| Compound | Symmetry | System | Theory | Remark | Result |
|---|---|---|---|---|---|
| TiAu4 | I4/m, no. 87 | (001)-plane biaxial strain: +2%, cell clamped out of plane | GGA-PBEsol | - | energy relative to the unstrained cell 14.06 meV/atom; mean in-plane stress, positive in tension 6.483 GPa |
| Cr3Ti4(PO4)6 | P-1, no. 2 | - | r2SCAN+U and HSE06 | - | electronic permittivity 3.21; ionic permittivity 5.44; refractive index 1.79; birefringence 0.050; reflectance below the gap 0.081; electronic polarisability 43.5 Å³ per formula unit |
| Li3AgS2 | Ibam | - | r2SCAN + spin-orbit coupling | - | valence spin splitting 0.00 meV; valence spin splitting coefficient α 0.00 eV Å; conduction spin splitting 0.00 meV; conduction spin splitting coefficient α 0.00 eV Å |
| Rb2VS3 | C2/m, no. 12 | - | r2SCAN+rVV10 shifted to the HSE06 gap | - | theoretical onset above band gap 0.15 eV; onset of direct absorption at 10 per μm 3.51 eV; direct absorption at 589 nm 0.00 per μm; efficiency of an ideal solar cell 0.5 μm thick by direct absorption 13.0 % |
| Nb2Co3Sn | P63/mmc, no. 194 | - | HSE | - | density of states within about 0.4 eV of the Fermi level 0.804 states/eV per atom |
| Mg2Cd3Se5 | I-4m2, no. 119 | lithium substitutional on magnesium | DD-RSH-CAM | further charges may be stable | transition level above valence band (+1/-1) 0.75 eV; transition level below conduction band (+1/-1) 2.17 eV |
| BaGaN | Cm, no. 8 | - | HSE | - | theoretical band gap 0.00 eV |
| delta-Y2S3 | - | - | r²SCAN | - | mean electron effective mass 0.82 m_e |
| BaCmAgPo3 | Cmcm, no. 63 | - | r2SCAN+rVV10 | - | electrons per atom (filled shells, Ba 5p) 6.0; band centre from the valence band top (filled shells, Ba 5p) -13.85 eV; electrons per atom (filled shells, Cm 6d) 2.0; band centre from the valence band top (filled shells, Cm 6d) -2.98 eV; electrons per atom (filled shells, Cm 5f) 7.2; band centre from the valence band top (filled shells, Cm 5f) -3.75 eV |
| CsScCdBr6 | P312, no. 149 | - | GAM | doubtful: it includes the strain energy of another functional's geometry | formation energy -1.46 eV/atom |
| Sc2RuCu | Fm-3m, no. 225 | - | r²SCAN | - | absorption of a small sphere in water (400 to 700 nm) 19 μm²/μm³; absorption of a small sphere in water (700 to 1350 nm) 5.2 μm²/μm³ |
| CsAuAl2Br8 | R-3, no. 148 | - | r2SCAN+rVV10 | - | energy above hull 54 meV/atom; cohesive energy 3.19 eV/atom; density 4.54 g/cm³; formation energy with spin-orbit coupling -1.184 eV/atom |
| Ta7Mo5 | Cmmm, no. 65 | - | r²SCAN | - | absorption of a small sphere in water (400 to 700 nm) 12 μm²/μm³; absorption of a small sphere in water (700 to 1350 nm) 4.7 μm²/μm³ |
| C7H4CoO2S | C2/c, no. 15 | - | r2SCAN+rVV10 | - | volume 11.2 Å³/atom |
| BiB3O6 | Pca21, no. 29 | beryllium substitutional on boron, Wyckoff position 4a (0.0, 0.82, 0.08) | r2SCAN with HSE06 band edges | further charges may be stable | zero phonon line (electron capture at charge 0) 4.37 eV; relaxation energy (electron capture at charge 0) 1.20 eV; mean phonon energy (electron capture at charge 0) 92 meV; classical barrier to nonradiative capture (electron capture at charge 0) 2.10 eV; emission peak if radiative (electron capture at charge 0) 3.17 eV; emission width at 300 K (electron capture at charge 0) 0.81 eV |
| LaScNi2As2 | P-3m1, no. 164 | - | r²SCAN | - | field gradient Vzz (La) -3.06 ×10²¹ V/m²; field gradient's asymmetry (La) 0.00; quadrupole coupling size (La) 15.2 MHz; highest NQR line (La) 3.26 MHz; field gradient Vzz (Sc) 0.17 ×10²¹ V/m²; field gradient's asymmetry (Sc) 0.00 |